First-principles data

Within PBEsol+DMFT, B1 Fe2 (I4/mcm, No. 140) (+2.4% biaxial strain in the (001) plane, other dimensions held) is found to have an electronic heat capacity coefficient of 46.44 mJ/(mol K²). In experiments on unstrained B1 Fe2 (I4/mcm), the Sommerfeld coefficient is 10.641 mJ/(mol K²). Within PBEsol+DMFT, Sn1 Te4 Ti1 (P3m1, No. 156) is found to have an electronic heat capacity coefficient of 6.630 mJ/(mol K²). The (11-20) surface of Pt3Ni4 (R-3m) (4.0 Å film) was studied in PBEsol+DMFT, where its electronic heat capacity coefficient equals 82.67 mJ/(mol K²). C4 Si1 Ti2 W1 (P3m1, No. 156) was studied in PBEsol+DMFT, where its electronic heat capacity coefficient equals 4.392 mJ/(mol K²). Within PBEsol+DMFT, Ge2 Ni3 Pd1 (P4mm, No. 99) is found to have an electronic heat capacity coefficient of 2.760 mJ/(mol K²). A (0001)-oriented surface of Ni2 Rh7 (P-31m, No. 162) (12.8 Å film) was studied in PBEsol+DMFT, where its electronic heat capacity coefficient equals 64.674 mJ/(mol K²). Al9 Co1 Ru1 W1 (R3, No. 146) was studied in PBEsol+DMFT, where its electronic heat capacity coefficient equals 47.12 mJ/(mol K²). Within PBEsol+DMFT, CrWB8 (P2/m) (1 + 1 superlattice) is found to have an electronic heat capacity coefficient of 2.86 mJ/(mol K²). Cr1 N1 Nb1 (P4/nmm, No. 129) (+1% uniaxial strain along [110]) was studied in PBEsol+DMFT, where its electronic heat capacity coefficient equals 3.204 mJ/(mol K²). Mo1 Si2 Ta2 Zr1 (Fmm2, No. 42) was studied in PBEsol+DMFT, where its electronic heat capacity coefficient equals 7.650 mJ/(mol K²). Within PBEsol+DMFT, Co1 Mn7 (Fm-3m, No. 225) is found to have an electronic heat capacity coefficient of 52.912 mJ/(mol K²). Ir8 Nb1 (I4/mmm, No. 139) was studied in PBEsol+DMFT, where its electronic heat capacity coefficient equals 18.243 mJ/(mol K²). Within PBEsol+DMFT, Si1 Te8 V4 (F-43m, No. 216) is found to have an electronic heat capacity coefficient of 108.62 mJ/(mol K²). TiFeNiAl (F-43m) was studied in PBEsol+DMFT, where its electronic heat capacity coefficient equals 13.984 mJ/(mol K²). Within PBEsol+DMFT, Al4 Co1 Gd2 Ge2 (I4/mmm, No. 139) is found to have an electronic heat capacity coefficient of 5.130 mJ/(mol K²). Within PBEsol+DMFT, Cr1 Fe1 V1 (P4/nmm, No. 129) is found to have an electronic heat capacity coefficient of 23.403 mJ/(mol K²).